## α-MoSi$_2$(1 1 0) surface
RPBE results
RPBE adsorption energy of N: -0.82 eV

## tetragonal Bi$_{11}$RuLa$_{16}$Te$_4$(1 0 0) surface [I4/mmm, tetragonal]
RPBE results
RPBE adsorption energy of N: -1.17 eV

## monoclinic Ti$_3$GeSi$_5$ [C2, monoclinic]
RPBE results
RPBE adsorption energy of N: -1.20 eV

## TiAsTe [Immm]
RPBE results
remark: +0.95 eV on another face
RPBE adsorption energy of N: 1.27 eV